Calculated properties

Within r2SCAN+U, the (0001) surface of CdNiO3 (R-3) (no spin) is found to have an E_surf of 0.7 J m-2.
the MgAgAs-type HfNiSn (110) surface (no spin) was studied in r2SCAN meta-GGA, where its E_surf equals 2.1 J m-2.
the orthorhombic TiTaO₃N (111) surface (P2₁2₁2₁) was studied in r2SCAN meta-GGA, where its E_surf equals 1.4 J m-2.
the orthorhombic BaCu₂O₄ (021) surface (Cmmm) was studied in r2SCAN+rVV10, where its E_surf equals 0.5 J m-2.